{"formula": "Cs₂Te₃", "sg": "Cmc2₁, #36", "case": "F-on-Te substitution, on the 8b lattice site at 0.25, 0.33, 0.85", "xc": "r2SCAN+rVV10 with HSE06 band edges", "zero phonon line (electron capture at charge +1) [eV]": 0.62, "relaxation energy (electron capture at charge +1) [eV]": 0.25, "mean phonon energy (electron capture at charge +1) [meV]": 9, "lower bound on the Huang Rhys factor (electron capture at charge +1)": 29.1, "classical barrier to nonradiative capture (electron capture at charge +1) [eV]": 0.13, "emission peak if radiative (electron capture at charge +1) [eV]": 0.37}
{"formula": "Ba2InSbSe5", "sg": "Cmc21", "xc": "HSE06 with spin–orbit coupling", "undoped Seebeck coefficient (a, 900 K) [μV/K]": -414, "undoped Seebeck coefficient (b, 900 K) [μV/K]": -286, "undoped Seebeck coefficient (c, 900 K) [μV/K]": 353}
{"formula": "Pa₂BeB₁₀", "sg": "Pbam, #55", "xc": "DFT (r2SCAN)", "absorption of a small sphere in water (400 to 700 nm) [μm²/μm³]": 12, "absorption of a small sphere in water (700 to 1350 nm) [μm²/μm³]": 7.2}
{"formula": "Pd₂AuCu", "sg": "P4/mmm, #123", "xc": "DFT (r2SCAN)", "lowest optical phonon at the zone centre (negative if imaginary) [cm⁻¹]": 111.4}
{"formula": "Bi₂O(SO₄)₂", "sg": "P1̄, #2", "case": "n-type carriers", "xc": "hybrid DFT (HSE06)", "Seebeck coefficient at 900 K (doping 1e+18 per cm³) [μV/K]": -656, "Seebeck coefficient at 900 K (doping 1e+19 per cm³) [μV/K]": -458, "Seebeck coefficient at 900 K (doping 1e+20 per cm³) [μV/K]": -258, "Seebeck coefficient at 900 K (doping 1e+21 per cm³) [μV/K]": -52}
{"formula": "ZrZnGa", "sg": "P6₃/mmc, #194", "xc": "DFT (r2SCAN)", "electrons per atom (filled shells, Ga 4p)": 2.9, "band centre from the Fermi level (filled shells, Ga 4p) [eV]": -2.90}
{"formula": "SnGeP₂", "sg": "Ima2, #46", "xc": "DFT (r2SCAN)", "interband ε2 (0.5 eV)": 33, "interband ε2 (0.75 eV)": 10, "interband ε2 (1 eV)": 6.4, "interband ε2 (1.25 eV)": 5.1, "interband ε2 (1.5 eV)": 6.7, "interband ε2 (2 eV)": 16}
{"formula": "Cs₂RbTbCl₆", "sg": "P2₁/c, #14", "xc": "r2SCAN+rVV10", "remark": "4f levels left out", "energy above hull [meV/atom]": 15, "density [g/cm³]": 3.39}
{"formula": "Zr₃Ni", "sg": "P4/mmm, #123", "xc": "DFT (r2SCAN)", "width of hyperbolic range [eV]": 0.00, "mean interband ε2 from 800 to 2500 nm": 60}
{"formula": "La₇HgBr₁₂", "sg": "R3̄, #148", "xc": "r2SCAN+rVV10 shifted to the HSE06 gap", "electronic permittivity": 30.0, "refractive index at 589 nm": 1.68, "birefringence at long wavelengths": 5.160, "birefringence at 589 nm": 0.273, "onset of direct absorption at 1 per μm [eV]": 0.18, "theoretical onset above band gap [eV]": 0.04}
{"formula": "Pr₂CoC", "sg": "Cmcm, #63", "case": "double counting: fixed, bands: r2scan, kelvin: 600", "xc": "r2SCAN+DMFT at 600 K with a fixed double counting", "remark": "4f levels left out", "magnetic ions' share of the states at the poorer edge of the gap by DMFT, taken as 0 if there is no gap or a wide band sets it [%]": 0.00}
{"formula": "C6H8MnO4S2", "sg": "P21212", "xc": "r2SCAN+rVV10", "energy above hull [meV/atom]": 157, "cohesive energy [eV/atom]": 4.66, "density [g/cm³]": 2.10}
{"formula": "Zr₅Al₃P", "sg": "P6₃/mcm, #193", "xc": "DFT (r2SCAN)", "elastic constant (C11) [GPa]": 229, "elastic constant (C12) [GPa]": 59.9, "elastic constant (C13) [GPa]": 69.5, "elastic constant (C33) [GPa]": 141, "elastic constant (C44) [GPa]": 58.4}
{"formula": "Ba₆Pd₂Cu", "sg": "C2/m, #12", "xc": "r2SCAN+rVV10", "remark": "metallic, and in good metals electrons carry most of the heat", "bulk over shear modulus": 2.19, "longitudinal sound speed [km/s]": 2.12, "transverse sound speed [km/s]": 1.13, "mean sound speed [km/s]": 1.26, "Debye temperature [K]": 106, "minimum lattice thermal conductivity [W/(m K)]": 0.19}
{"formula": "Li₃PaSn₂Se₆", "sg": "C2/m, #12", "xc": "DFT (r2SCAN)", "energy above hull [meV/atom]": 24, "cohesive energy [eV/atom]": 3.88, "density [g/cm³]": 5.47, "formation energy with spin-orbit coupling [eV/atom]": -1.144}
{"formula": "Ba₂Au₆InGa", "sg": "C2/m, #12", "xc": "DFT (r2SCAN)", "field gradient Vzz (Ba) [×10²¹ V/m²]": 2.64, "field gradient's asymmetry (Ba)": 0.39, "quadrupole coupling size (Ba) [MHz]": 15.1, "highest NQR line (Ba) [MHz]": 7.71, "field gradient Vzz (In) [×10²¹ V/m²]": 10.6, "field gradient's asymmetry (In)": 0.56}